Simulation summary

According to r2SCAN+rVV10 with HSE06 band edges, Mg_{Er} in MgEr2Se4 spinel (optimal growth conditions for forming the defect) (remark: further charges may be stable) has a defect formation energy at the valence band maximum (q = 0) of 1.13 eV and a defect formation energy at the valence band maximum (q = -1) of 1.50 eV.
According to r2SCAN+rVV10 with HSE06 band edges, V_{P} in tetragonal In2AgPSe2 (I-4m2, no. 119) (optimal growth conditions for forming the defect) (remark: further charges may be stable) has a defect formation energy at the valence band maximum (q = +1) of 1.80 eV, a defect formation energy at the valence band maximum (q = -1) of 3.31 eV, a defect formation energy at the valence band maximum (q = -2) of 4.50 eV and a defect formation energy at the valence band maximum (q = -3) of 5.97 eV.
At the r2SCAN+rVV10 with HSE06 band edges level, O on F's site in SnB2O3F2 (P31m) (in the growth that favours it most) shows a defect formation energy at the valence band maximum (q = +1) of 1.75 eV, a defect formation energy at the valence band maximum (q = 0) of 2.10 eV and a defect formation energy at the valence band maximum (q = -1) of 3.15 eV.
At the r2SCAN+rVV10 with HSE06 band edges level, V_{K} in rhombohedral BeK4P2 (R-3m, no. 166) (6c site (0, 0, 0.21), most favorable growth conditions for this defect) (remark: further charges may be stable) shows a defect formation energy at the valence band maximum (q = 0) of 1.42 eV and a defect formation energy at the valence band maximum (q = -1) of 2.19 eV.